First-principles data

crystal  space group  method  result
La3Pt4As2  C2/m, monoclinic  r2SCAN  elastic constant (C11) 142 GPa; elastic constant (C12) 99.3 GPa; elastic constant (C13) 84.0 GPa; elastic constant (C22) 198 GPa; elastic constant (C23) 101 GPa; elastic constant (C33) 147 GPa
RbCON4H  P-1, triclinic  r2SCAN  elastic constant (C24) -5.7 GPa; elastic constant (C25) -1.0 GPa; elastic constant (C26) 2.6 GPa; elastic constant (C34) 0.5 GPa; elastic constant (C35) -1.3 GPa; elastic constant (C36) -0.3 GPa
CaY2Pd2  P4/mbm, tetragonal  r2SCAN  elastic constant (C11) 78.2 GPa; elastic constant (C12) 59.9 GPa; elastic constant (C13) 60.2 GPa; elastic constant (C33) 87.6 GPa; elastic constant (C44) 21.8 GPa; elastic constant (C66) 18.0 GPa
Sc3RhGaAl2Si2  Amm2, orthorhombic  r2SCAN  elastic constant (C11) 217 GPa; elastic constant (C12) 73.0 GPa; elastic constant (C13) 78.4 GPa; elastic constant (C22) 215 GPa; elastic constant (C23) 58.3 GPa; elastic constant (C33) 211 GPa